Q: What does r2SCAN meta-GGA give for trigonal tellurium (space group P3$_2$21, No. 154)?
A: The unit-cell volume is 108.3 Å³, the number of atoms in the cell is 3 and the volume per atom is 36.11 Å³.

Task: estimate the r2SCAN+rVV10 result for Ra1 S2 Sn1 (space group P2$_1$/c, No. 14).
Answer: unit-cell volume (Z = 4) 489.6 Å³

Q: What does DFT (PBEsol) give for In3AlP2As2 (space group C2)?
A: The unit-cell volume is 404.7 Å³, the number of formula units Z is 2 and the volume per atom is 25.29 Å³.

Q: What does optB86b-vdW give for RbReO$_4$ (rubidium perrhenate) (space group I$\bar{4}$2m, No. 121)?
A: The unit-cell volume (12 atoms) is 252.2 Å³.

Task: estimate the MACE-MPA-0 (machine-learned potential) result for Cu$_2$Sb (dicopper antimonide) (space group Fm$\bar{3}$m, No. 225).
Answer: unit-cell volume (12 atoms) 225.0 Å³ and volume per atom 18.75 Å³

Q: What does r2SCAN meta-GGA give for kagome FeSn (space group P6/mmm)?
A: The unit-cell volume (6 atoms) is 110.2 Å³ and the volume per atom is 18.37 Å³.

Q: What does r2SCAN+D3(BJ) give for Ag1 Ga2 Pd2 Sc1 (space group P$\bar{3}$m1, No. 164)?
A: The unit-cell volume is 96.20 Å³ and the number of formula units Z is 1.

Q: What does r2SCAN meta-GGA give for Cu (copper)?
A: The unit-cell volume (4 atoms) is 45.79 Å³.